Computed values

Compound; Space group; Case; Method; Result
(11-20) ordered AlAs₀.₂₅Sb₀.₇₅ surface; R3m; 4.3 Å thick film; DFT-HSE06; surface ionization potential (IP) 5.75 eV
AcSi₂H; P3m1; -; DFT-r2SCAN; formation enthalpy -0.39 eV atom⁻¹